1. LiBSiO4 (I-4): r2SCAN volume of the conventional unit cell (14 atoms) 131.8 Å³
2. silver mercury aluminum sulfide (AgHg2AlS4) (I-42m, #121): PET-OMat-S+D3(BJ) (machine-learned potential) volume of the conventional unit cell 372.1 Å³, number of atoms in the cell 16
3. sodium selenide (Na3Se) (Pm-3m, #221): PBE volume of the conventional unit cell 100.6 Å³, number of formula units Z 1, volume per atom 25.14 Å³
4. lanthanum niobium oxide (LaNbO4) (I41/amd, #141): PBEsol volume of the conventional unit cell (Z = 4) 388.2 Å³
5. ruthenium palladium nickel silicide (RuPd4NiSi3) (Amm2, #38): N12 volume of the conventional unit cell (Z = 2) 240.9 Å³, volume per atom 13.38 Å³
6. PbAgCs2Br3Cl3 (Fmm2, #42): r2SCAN volume of the conventional unit cell (40 atoms) 1332 Å³
7. ThB12 (Fm-3m): SevenNet-l3i5 (machine-learned potential) volume of the conventional unit cell 438.8 Å³, number of formula units Z 4
8. manganese hafnium nitride (MnHf4N5) (I4/m, #87): r2SCAN volume of the conventional unit cell (Z = 2) 229.0 Å³, volume per atom 11.45 Å³
9. Pb3MgS2Se2 (R-3m, #166): PET-OMat-S (machine-learned potential) volume of the conventional unit cell (hexagonal axes, 24 atoms) 624.2 Å³
10. YPt2O4 (I41/a): r2SCAN volume of the conventional unit cell 336.8 Å³, number of atoms in the cell 28
11. Sn2MoSe2Te4 (P3m1): rVV10 volume of the conventional unit cell (9 atoms) 262.1 Å³, volume per atom 29.12 Å³
12. CaF2-type CoSi2: LAK volume of the conventional unit cell 152.7 Å³, number of formula units Z 4, volume per atom 12.72 Å³